Calculated properties

Calculations on WCoNi2Al4 [P4/mmm] with PET-OMat-S (machine-learned potential) (remark: doubtful: it relaxed to a cell whose proportions differ from the given one's by over 8%) yield a unit cell volume of 103.3 Å³, a number of atoms in the cell of 8 and a volume per atom of 12.92 Å³.